RbClF₂ (#140) by diffusion Monte Carlo on cohesion (with LDA's fixed nodes) -> cohesive energy by diffusion Monte Carlo 2.61 eV per atom
tellurium trioxide (#62) by diffusion Monte Carlo on cohesion (with LDA's fixed nodes) -> cohesive energy by diffusion Monte Carlo 3.23 eV per atom
SbTeBr (#156) by diffusion Monte Carlo on cohesion (with LDA's fixed nodes) -> cohesive energy by diffusion Monte Carlo 2.45 eV per atom
zincblende aluminum phosphide (#216) by diffusion Monte Carlo on cohesion (with LDA's fixed nodes) -> cohesive energy by diffusion Monte Carlo 4.20 eV per atom [measured: cohesive energy 4.26 eV per atom]
anti-K2NiF4-type Ca₄Sb₂O by diffusion Monte Carlo on cohesion (with LDA's fixed nodes) -> cohesive energy by diffusion Monte Carlo 3.99 eV per atom
ClOF (#9) by diffusion Monte Carlo on cohesion (with LDA's fixed nodes) -> cohesive energy by diffusion Monte Carlo 1.75 eV per atom
Rb₂MgH₄ (#62) by diffusion Monte Carlo on cohesion (with LDA's fixed nodes) -> cohesive energy by diffusion Monte Carlo 2.10 eV per atom
γ-triphosphorus pentanitride by diffusion Monte Carlo on cohesion (with LDA's fixed nodes) -> cohesive energy by diffusion Monte Carlo 4.57 eV per atom
3C-silicon carbide by diffusion Monte Carlo on cohesion (with LDA's fixed nodes) -> cohesive energy by diffusion Monte Carlo 6.45 eV per atom [measured: cohesive energy 6.34 eV per atom (β (cubic))]